Computed values

Compound & Space group & Functional & Result \\
\hline
CsCd4AsS3 & P3m1 & r2SCAN+rVV10 & unit-cell volume (9 atoms) 245.5 Å³; volume per atom 27.28 Å³ \\
AgRu7 & P4/mmm & OFR2 & volume of the conventional unit cell (Z = 1) 111.2 Å³ \\
AcRbS$_2$ & R-3m & HSE06 & unit cell volume (hexagonal axes, Z = 3) 395.6 Å³; volume per atom 32.97 Å³ \\
Ta$_2$MnZn$_2$O$_8$ & C2/c & r2SCAN+U & conventional cell volume 599.6 Å³; number of formula units Z 4 \\